Calculated properties

formula; space group; theory; average Bader volume per Rb atom [Å³]; average Bader volume per As atom [Å³]; average Bader volume per O atom [Å³]
Rb3AsO4; No. 62; DFT-r2SCAN; 26.1; 7.9; 18.4